Formula & Space group & Theory & Result \\
\hline
Cs2PdF6 & Fm-3m & vdW-DF & volume of the conventional unit cell 738.2 Å³; number of atoms in the cell 36; volume per atom 20.50 Å³ \\
rock-salt NbC & - & AM05 & volume of the conventional unit cell 88.97 Å³; number of formula units Z 4; volume per atom 11.12 Å³ \\
Mg2Ge2PN3 & C2 & r2SCAN meta-GGA & volume of the conventional unit cell 220.2 Å³; number of atoms in the cell 16 \\
LaBi3Ge3Se9S3 & R3c & r2SCAN meta-GGA & volume of the conventional unit cell (hexagonal axes) 3042 Å³; number of atoms in the cell 114 \\
Mg2Sn2Se3Te & Amm2 & r2SCAN+rVV10 & volume of the conventional unit cell 421.9 Å³; number of formula units Z 2 \\
Rh3PdPt2O6 (rhodium palladium platinum oxide) & C2/m & DFT (PBEsol) & volume of the conventional unit cell (Z = 2) 280.9 Å³ \\
intermetallic RuRh2Ag & P4/mmm & DFT (PBEsol) & volume of the conventional unit cell (4 atoms) 56.89 Å³ \\
MgGeO3 & R32 & DFT (PBEsol) & volume of the conventional unit cell (hexagonal axes, 30 atoms) 290.7 Å³ \\